Calculated properties

formula  symmetry  functional  remark  magnetic moment per formula unit [μB]
Li3TlI4  I-42m  HSEsol  -  0.00
hexagonal ScV3As5  P-62m  PBEsol  another spin order may be lower  2.66
tetragonal vanadyl molybdate  P4/n  r2SCAN  other calculations of this phase find no net moment  1.00
CdCrO4  Cmcm  r2SCAN+rVV10  -  0.00